First-principles data

We ran r2SCAN+rVV10 on As7BiGa8 (space group #216) and found that its conventional cell volume is 1506 Å³ and its number of formula units Z is 4. We ran MEAM (force field) on 9R Li (space group #166) and found that its unit cell volume (hexagonal axes, 9 atoms) is 191.3 Å³. When gamma-InSe is calculated with MACE-MPA-0+D3(BJ) (machine-learned potential), the unit cell volume (hexagonal axes, 12 atoms) is 362.2 Å³. We ran r2SCANh on Ag5Cu3S4 (space group Pmm2) and found that its conventional cell volume (Z = 1) is 232.7 Å³. When Br6Fr3La (space group #84) is calculated with r2SCAN+rVV10, the volume of the conventional unit cell (20 atoms) is 820.6 Å³ and the volume per atom is 41.03 Å³. We ran PBE+U on CaGe4Mn3O12 (space group #204) and found that its volume of the conventional unit cell is 414.4 Å³ and its number of formula units Z is 2. When SiTe (space group R3m) is calculated with r2SCAN+rVV10, the conventional cell volume (hexagonal axes) is 148.4 Å³, the number of atoms in the cell is 6 and the volume per atom is 24.74 Å³. When Al9Cu2 (space group #14) is calculated with GGA-PBEsol, the unit cell volume (Z = 2) is 343.5 Å³. When RhPtAl2 (space group Cmmm) is calculated with HSEsol, the unit cell volume (8 atoms) is 108.0 Å³. When Mg2Ni3O6Zn (space group #47) is calculated with r²SCAN, the unit cell volume is 110.3 Å³, the number of atoms in the cell is 12 and the volume per atom is 9.190 Å³. We ran r2SCAN+rVV10 on Sr2RhAs (space group P21/m) and found that its cell volume (8 atoms) is 215.2 Å³. We ran r2SCAN+rVV10 on Li3Ba3Ag2 (space group Cmcm) and found that its unit cell volume is 1051 Å³, its number of formula units Z is 4 and its volume per atom is 32.83 Å³.